Calculated properties

| Compound | Space group | System | Functional | Result |
|---|---|---|---|---|
| GaSb:Be ([Be] = 10^18.33 cm⁻³, growth temperature 500 °C, anion share 0.8) | - | - | VASP (PBEsol) | log10 of the free hole concentration p in cm⁻³ 18.82; decimal logarithm of the compensation charge density in cm⁻³ 12.34; log₁₀ solid solubility (cm⁻³) 20.32; supersaturation in energy terms -0.608 eV |
| B2AsSb | P-4m2 | - | PBE+D4 | lowest ω_opt(Γ) (< 0 if imaginary) 153.9 cm⁻¹ |
| Hf3ZrO8 | I-42m | V(O)^{0} (site 1 of 2), supercell size: 24 atoms | HSE06 | theoretical widest DOS gap near the Fermi level EF 3.232 eV; theoretical energy gap between occupied and unoccupied states 2.090 eV |
| LiW2N4H3 | R3m | - | DD-r2SCANH with spin-orbit coupling | energy by which the lowest direct gap exceeds the band gap with the DD-r2SCANH functional 0.23 eV |